Simulation summary

r2SCAN+rVV10 run on melt-quenched amorphous Si0.58Ca0.16Ti0.15B0.11O1.785 (remark: a learned potential made the glass; the cells have voids) finished: S_vib(300 K) = 1.89 k_B per atom, energy of zero-point motion = 96.8 meV/atom
PET-OMat, harmonic, at constant volume, on a structure that the potential relaxed and DFT didn't run on tetragonal Ti5W3In2 in P4/mmm, No. 123 finished: harmonic phonon heat capacity at 298 K calculated with a machine-learned potential = 235 J/(mol K)
DFT-r2SCAN run on HfTi5Pd6 in Cmmm finished: convex hull distance ΔE_hull = 62 meV/atom, cohesive energy per atom = 5.08 eV/atom, total density of states (TDOS) at EF = 0.81 per eV per atom, band value of the electronic specific heat coefficient = 23.0 mJ/(mol K²), crystal density = 9.22 g cm⁻³, E_form (SOC) = -0.551 eV/atom
DFT-r2SCAN run on rhombohedral Mg4AuGa in R-3m, No. 166 finished: convex hull distance ΔE_hull = 74 meV/atom, cohesive energy per atom = 2.46 eV/atom, total density of states (TDOS) at EF = 0.36 per eV per atom, band value of the electronic specific heat coefficient = 5.04 mJ/(mol K²), crystal density = 4.57 g cm⁻³, E_form (SOC) = -0.285 eV/atom
PBEsol+DMFT run on cubic VCrMnGe in F-43m, No. 216, -3.6% uniaxial strain along [110] finished: electronic specific-heat coefficient γ = 17.596 mJ/(mol K²)
PBEsol+DMFT run on Ba2RuZnO6 in Fm-3m (remark: not the ground state) finished: electronic specific-heat coefficient γ = 48.29 mJ/(mol K²)
DFT-r2SCAN run on CaLa8Y2 in C2/m finished: cohesive energy per atom = 3.76 eV/atom, total density of states (TDOS) at EF = 1.23 per eV per atom, band value of the electronic specific heat coefficient = 31.8 mJ/(mol K²), crystal density = 5.32 g cm⁻³
r2SCAN+DMFT at 600 K with a fixed double counting run on tetragonal Ti4NbC4 in I4/m, No. 87 finished: magnetic-ion PDOS normalized to the total DOS at the poorer DMFT gap edge (0 when the gap is absent or determined by a wide band) = 0.00 %, electronic heat capacity coefficient by DMFT = 9 mJ/(mol K²)
DFT-r2SCAN run on monoclinic Mn2Pt3Ga in C2/m, No. 12 finished: convex hull distance ΔE_hull = 23 meV/atom, cohesive energy per atom = 5.11 eV/atom, total density of states (TDOS) at EF = 0.24 per eV per atom, band value of the electronic specific heat coefficient = 3.48 mJ/(mol K²), crystal density = 14.41 g cm⁻³, E_form (SOC) = -0.693 eV/atom
PBEsol+DMFT run on rhombohedral SrNiBr6 in R-3m, No. 166, on the lattice of RaNiBr6 finished: electronic specific-heat coefficient γ = 2.904 mJ/(mol K²)
r2SCAN, harmonic, at constant volume run on La2ScZrN4 in P2/m finished: r²SCAN-calculated harmonic lattice heat capacity Cv at 298 K = 168.0 J/(mol K)
DFT-r2SCAN run on cubic BaNiGe in P213, No. 198 finished: convex hull distance ΔE_hull = 0.0 meV/atom, cohesive energy per atom = 4.07 eV/atom, total density of states (TDOS) at EF = 0.24 per eV per atom, band value of the electronic specific heat coefficient = 1.68 mJ/(mol K²), crystal density = 6.31 g cm⁻³
DFT-r2SCAN run on HfO2 in P42/nmc, at 5 GPa finished: standard entropy at 298.15 K = 57.96 J/(mol K) [experiment: HfO2 (phase not stated) at ambient pressure: standard entropy = 59 J/(mol K) (298 K)]
DFT-r2SCAN run on Mg2FeRh4Sn in P4/mmm finished: convex hull distance ΔE_hull = 24 meV/atom, cohesive energy per atom = 4.67 eV/atom, total density of states (TDOS) at EF = 0.21 per eV per atom, band value of the electronic specific heat coefficient = 4.00 mJ/(mol K²), crystal density = 8.97 g cm⁻³, E_form (SOC) = -0.530 eV/atom
DFT-r2SCAN run on hexagonal NbPtSi in P-62m, No. 189 finished: convex hull distance ΔE_hull = 50 meV/atom, cohesive energy per atom = 6.40 eV/atom, total density of states (TDOS) at EF = 0.59 per eV per atom, band value of the electronic specific heat coefficient = 4.17 mJ/(mol K²), crystal density = 11.49 g cm⁻³, E_form (SOC) = -0.804 eV/atom
DFT-r2SCAN run on BaPd4SbAs2 in P4/mmm finished: convex hull distance ΔE_hull = 56 meV/atom, cohesive energy per atom = 3.99 eV/atom, total density of states (TDOS) at EF = 0.47 per eV per atom, band value of the electronic specific heat coefficient = 8.80 mJ/(mol K²), crystal density = 8.44 g cm⁻³, E_form (SOC) = -0.644 eV/atom
DFT-r2SCAN run on rhombohedral InCrSe2 in R3m, No. 160 finished: convex hull distance ΔE_hull = 65 meV/atom, cohesive energy per atom = 3.38 eV/atom, total density of states (TDOS) at EF = 0.15 per eV per atom, band value of the electronic specific heat coefficient = 1.36 mJ/(mol K²), crystal density = 5.90 g cm⁻³
DFT-r2SCAN run on triclinic Ni2Pd5Au2 in P-1, No. 2 finished: convex hull distance ΔE_hull = 51 meV/atom, cohesive energy per atom = 4.08 eV/atom, total density of states (TDOS) at EF = 0.65 per eV per atom, band value of the electronic specific heat coefficient = 13.77 mJ/(mol K²), crystal density = 13.04 g cm⁻³, E_form (SOC) = -0.014 eV/atom
DFT-r2SCAN run on orthorhombic La5Ga2Sn2 in Cmce, No. 64 finished: convex hull distance ΔE_hull = 59 meV/atom, cohesive energy per atom = 4.28 eV/atom, total density of states (TDOS) at EF = 0.64 per eV per atom, band value of the electronic specific heat coefficient = 13.59 mJ/(mol K²), crystal density = 6.17 g cm⁻³, E_form (SOC) = -0.740 eV/atom
PET-MAD, harmonic, on a structure that the potential relaxed and DFT didn't run on tetragonal MgMoO in P4/nmm, No. 129 finished: upper-to-lower edge frequency ratio of the lowest phonon band gap (machine-learning potential, 1 if no gap) = 1, ZPE (MLIP) = 56.6 meV/atom, harmonic lattice entropy at 298 K from ML force field phonons = 61.5 J/(mol K)
PBEsol+DMFT run on (001) orthorhombic CoGa2Al6 surface in Immm, No. 71, 18.7 Å film finished: electronic specific-heat coefficient γ = 8.028 mJ/(mol K²)
self-consistent phonons (a learned potential corrected by r2SCAN+rVV10, on DFT's structure as the potential relaxed it when warm) run on cubic LiHfPtTl in F-43m, No. 216, temperature: 300 finished: SCPH phonon free energy at 300 K using a machine-learned potential corrected to r2SCAN = -27.3 meV/atom, vibrational entropy at 300 K from SCPH with an r2SCAN-corrected machine-learning potential = 142.4 J/(mol K), temperature above which the structure is dynamically stable by SCPH with a machine-learning potential corrected to r2SCAN = 0.0 K, σ^A (300 K, SCPH, r2SCAN-corrected MLIP, no zero-point motion) = 0.17
DFT-r2SCAN run on M'-lutetium tantalate (LuTaO4) in P2/c, No. 13 finished: direction-averaged CLTE at 300 K = 9.765 ppm/K, Grüneisen γ(300 K) = 1.480, heat capacity at constant pressure (300 K) = 114.84 J/(mol K), standard entropy at 298.15 K = 119.64 J/(mol K)
DFT-r2SCAN run on orthorhombic Mg3Ir2Ga9 in Immm, No. 71 finished: convex hull distance ΔE_hull = 75 meV/atom, cohesive energy per atom = 3.48 eV/atom, total density of states (TDOS) at EF = 0.23 per eV per atom, band value of the electronic specific heat coefficient = 7.7 mJ/(mol K²), crystal density = 7.73 g cm⁻³, E_form (SOC) = -0.268 eV/atom